Compound & Space group & Theory & Result \\
\hline
BaTa₂Nb₂O₆ & No. 123 & DFT-r2SCAN & convex hull distance ΔE_hull 10 meV/atom; cohesive energy Ec 7.03 eV per atom; DOS at EF 0.18 per eV per atom; bare linear specific-heat coefficient γb 4.6 mJ/(mol K²); theoretical density 9.05 g cm⁻³; energy of formation including the spin-orbit interaction -2.675 eV per atom \\
CoGa4 & R-3m & DFT-r2SCAN & convex hull distance ΔE_hull 82 meV/atom; cohesive energy Ec 3.28 eV per atom; DOS at EF 0.34 per eV per atom; bare linear specific-heat coefficient γb 4.00 mJ/(mol K²); theoretical density 6.78 g cm⁻³ \\
LaZrNi2As2 & P-3m1 & DFT-r2SCAN & convex hull distance ΔE_hull 50 meV/atom; cohesive energy Ec 5.17 eV per atom; DOS at EF 0.66 per eV per atom; bare linear specific-heat coefficient γb 9.30 mJ/(mol K²); theoretical density 7.55 g cm⁻³ \\
ScRu₄ZnGa₂ & No. 123 & DFT-r2SCAN & convex hull distance ΔE_hull 69 meV/atom; cohesive energy Ec 4.87 eV per atom; DOS at EF 0.77 per eV per atom; bare linear specific-heat coefficient γb 14.48 mJ/(mol K²); theoretical density 9.59 g cm⁻³ \\
Sc₂HfCu₄Ge₄ & No. 71 & DFT-r2SCAN & convex hull distance ΔE_hull 8 meV/atom; cohesive energy Ec 4.69 eV per atom; DOS at EF 0.25 per eV per atom; bare linear specific-heat coefficient γb 6.5 mJ/(mol K²); theoretical density 7.88 g cm⁻³; energy of formation including the spin-orbit interaction -0.550 eV per atom \\
MnRhAs₆ & No. 12 & DFT-r2SCAN & convex hull distance ΔE_hull 42 meV/atom; cohesive energy Ec 3.55 eV per atom; DOS at EF 0.30 per eV per atom; bare linear specific-heat coefficient γb 5.68 mJ/(mol K²); theoretical density 6.48 g cm⁻³ \\
TaV₂Fe₃ & No. 123 & DFT-r2SCAN & convex hull distance ΔE_hull 94 meV/atom; cohesive energy Ec 5.26 eV per atom; DOS at EF 0.68 per eV per atom; bare linear specific-heat coefficient γb 9.66 mJ/(mol K²); theoretical density 9.44 g cm⁻³; energy of formation including the spin-orbit interaction -0.044 eV per atom \\
TaO2I & Cmcm & r2SCAN+rVV10 & Cv (T = 50 K) 23.6 J/(mol K); Cv (T = 100 K) 46.8 J/(mol K); Cv (T = 200 K) 70.0 J/(mol K); Cv (T = 298 K) 81.6 J/(mol K); Cv (T = 600 K) 93.6 J/(mol K); Cv (T = 1000 K) 97.6 J/(mol K) \\